DFT results

We ran PET-OMAD-S (machine-learned potential) on Si₅Ge₃ (P4̄3m, cubic) and found that its unit cell volume (8 atoms) is 167.1 Å³. We ran GGA-PBEsol on ZrTiGeSi₃ (C2, monoclinic) and found that its unit cell volume is 185.7 Å³ and its number of formula units Z is 2. We ran r2SCAN+rVV10 on NbIn₇S₂ (P6̄m2, hexagonal) and found that its unit cell volume (Z = 1) is 237.5 Å³. When Sc6TeS4 (C2/m) is calculated with PET-OMat-S (machine-learned potential), the unit cell volume (Z = 2) is 442.8 Å³ and the volume per atom is 20.13 Å³. We ran PBE+D3(BJ) on VSnSe₄ (P2/m, monoclinic) and found that its unit cell volume is 134.3 Å³ and its number of formula units Z is 1. When ZrGe₃O₈ (Immm, orthorhombic) is calculated with rigid-ion Morse (force field), the unit cell volume is 247.1 Å³ and the number of formula units Z is 2. We ran GFN1-xTB (tight binding) on PbSi₇ (Cmm2, orthorhombic) and found that its unit cell volume (16 atoms) is 406.3 Å³ and its volume per atom is 25.39 Å³. When NbAs (I41md) is calculated with rVV10, the unit cell volume is 145.9 Å³ and the number of formula units Z is 4. When Y₂CoNi₃Si₄ (P4̄m2, tetragonal) is calculated with GGA-PBEsol, the unit cell volume is 143.5 Å³, the number of formula units Z is 1 and the volume per atom is 14.35 Å³. When Nb₃Se₂ (I4/mmm, tetragonal) is calculated with rVV10, the unit cell volume is 202.3 Å³, the number of atoms in the cell is 10 and the volume per atom is 20.23 Å³. We ran GGA-PBEsol on CaMgLuWO₆ (Cm, monoclinic) and found that its unit cell volume (20 atoms) is 241.6 Å³. We ran MACE-MPA-0 (machine-learned potential) on Sr₂AgPdNi₄Au₄ (C2, monoclinic) and found that its unit cell volume (24 atoms) is 451.9 Å³. We ran GGA-PBE on MgFe₁₂Cd₁₂Al₄ (I4̄3m, cubic) and found that its unit cell volume (58 atoms) is 963.4 Å³. When Ba₂BiTaO₆ (P4/mmm, tetragonal) is calculated with RPBE, the unit cell volume is 169.9 Å³, the number of atoms in the cell is 10 and the volume per atom is 16.99 Å³. When CoAgSb₂ (P3̄m1, trigonal) is calculated with r2SCAN+rVV10, the unit cell volume (4 atoms) is 79.02 Å³ and the volume per atom is 19.75 Å³. When KTiSb (P4/nmm) is calculated with r2SCAN+rVV10, the unit cell volume (Z = 2) is 175.6 Å³. When HfZrSi2Se8 (C222) is calculated with GGA-PBEsol, the unit cell volume is 624.3 Å³ and the number of formula units Z is 2. We ran r²SCAN on Cu2Cd3Ni2O8 (C2/m) and found that its unit cell volume is 343.2 Å³ and its number of formula units Z is 2. When KMgGeP₂ (C2/m, monoclinic) is calculated with r2SCAN+rVV10, the unit cell volume (Z = 4) is 471.2 Å³ and the volume per atom is 23.56 Å³. When Ba2OFCl (Cmme) is calculated with SevenNet-l3i5 (machine-learned potential), the unit cell volume is 540.0 Å³ and the number of formula units Z is 4. When VMo8 (I4/mmm) is calculated with PET-OMAD-S (machine-learned potential), the unit cell volume (Z = 2) is 271.2 Å³. When Sc₃ZnC (Pm3̄m, cubic) is calculated with LDA, the unit cell volume is 85.83 Å³, the number of formula units Z is 1 and the volume per atom is 17.17 Å³. When CsK3Te2 (P-4m2) is calculated with r²SCAN, the unit cell volume is 297.7 Å³ and the number of formula units Z is 1. When pyrochlore Ca₂Os₂O₇ is calculated with r²SCAN, the unit cell volume (88 atoms) is 1075 Å³ and the volume per atom is 12.22 Å³.